With r2SCAN+U+rVV10, we obtain for trigonal MnBr2 (manganese bromide) (No. 164) a specific heat at constant volume at 298 K of 0.337 J/(g K).
Calculations on tetragonal Ag1 Ga1 Se4 Sn1 (No. 82) with r2SCAN+rVV10 yield a specific heat at constant volume at 298 K of 0.272 J/(g K).
With r2SCAN, we obtain for monoclinic As1 Cs2 Na1 O4 (No. 11) a specific heat at constant volume at 298 K of 0.384 J/(g K).
With r2SCAN, we obtain for magnesium metasilicate post-perovskite (No. 63) a specific heat at constant volume at 298 K of 0.795 J/(g K).